Calculated properties

r2SCAN gives trigonal RuBaSbO₆ (space group P312, trigonal) (temperature: 600 K) a phonon frequency below which 50% of the heat is carried of 66 cm⁻¹ and a phonon frequency below which 90% of the heat is carried of 266 cm⁻¹.

r2SCAN+rVV10 predicts that hexagonal Ca₃As₂P (space group P6̄2m, hexagonal) (temperature: 300 K) has a phonon frequency below which 50% of the heat is carried of 58 cm⁻¹ and a phonon frequency below which 90% of the heat is carried of 150 cm⁻¹.

r2SCAN gives Pd(SeO3)2 (space group P21/c) (at 600 K) a phonon frequency below which 50% of the heat is carried of 50 cm⁻¹ and a phonon frequency below which 90% of the heat is carried of 138 cm⁻¹.

r2SCAN gives tetragonal URh₂O₆ (space group P4₂/mnm, tetragonal) (temperature: 300 K) a phonon frequency below which 50% of the heat is carried of 73 cm⁻¹ and a phonon frequency below which 90% of the heat is carried of 191 cm⁻¹.

r2SCAN+U predicts that Y2Ni2O7 (space group Fd-3m) (at 600 K) has a phonon frequency below which 50% of the heat is carried of 74 cm⁻¹ and a phonon frequency below which 90% of the heat is carried of 288 cm⁻¹.

r2SCAN gives triclinic Zn₇Ba₂F₁₈ (space group P1̄, triclinic) (temperature: 300 K) a phonon frequency below which 50% of the heat is carried of 42 cm⁻¹ and a phonon frequency below which 90% of the heat is carried of 141 cm⁻¹.

r2SCAN predicts that Hf2ZrNi4Bi2Sb2 (space group I-42m) (at 300 K) has a phonon frequency below which 50% of the heat is carried of 44 cm⁻¹ and a phonon frequency below which 90% of the heat is carried of 110 cm⁻¹.

r2SCAN+rVV10 gives monoclinic potassium thiotellurite (space group P2₁/c, monoclinic) (temperature: 300 K) a phonon frequency below which 50% of the heat is carried of 28 cm⁻¹ and a phonon frequency below which 90% of the heat is carried of 89 cm⁻¹.

r2SCAN+rVV10 predicts that monoclinic CuGeS₃ (space group P2₁/m, monoclinic) (temperature: 300 K) has a phonon frequency below which 50% of the heat is carried of 66 cm⁻¹ and a phonon frequency below which 90% of the heat is carried of 130 cm⁻¹.

r2SCAN+rVV10 gives tetragonal potassium μ-oxo-bis(pentachlororuthenate(IV)) (space group I4/mmm, tetragonal) (temperature: 300 K) a phonon frequency below which 50% of the heat is carried of 31 cm⁻¹.

r2SCAN gives rock-salt zirconium carbide (space group Fm3̄m, cubic) (temperature: 600 K) a phonon frequency below which 50% of the heat is carried of 177 cm⁻¹ and a phonon frequency below which 90% of the heat is carried of 473 cm⁻¹.

r2SCAN+U predicts that MnCrSb2O8 (space group Cmmm) (at 600 K) has a phonon frequency below which 50% of the heat is carried of 112 cm⁻¹ and a phonon frequency below which 90% of the heat is carried of 281 cm⁻¹.

r2SCAN predicts that monoclinic RuYCaSrO₆ (space group Pc, monoclinic) (temperature: 300 K) has a phonon frequency below which 50% of the heat is carried of 59 cm⁻¹ and a phonon frequency below which 90% of the heat is carried of 169 cm⁻¹.

r2SCAN predicts that cubic magnesium fluoride (space group Pa3̄, cubic) (temperature: 600 K) has a phonon frequency below which 50% of the heat is carried of 142 cm⁻¹ and a phonon frequency below which 90% of the heat is carried of 371 cm⁻¹.

r2SCAN gives monoclinic AlCaLiN₂ (space group P2₁/c, monoclinic) (temperature: 600 K) a phonon frequency below which 50% of the heat is carried of 99 cm⁻¹ and a phonon frequency below which 90% of the heat is carried of 254 cm⁻¹.

r2SCAN gives tetragonal ytterbium arsenate (space group I4₁/amd, tetragonal) (temperature: 600 K) a phonon frequency below which 50% of the heat is carried of 64 cm⁻¹ and a phonon frequency below which 90% of the heat is carried of 169 cm⁻¹.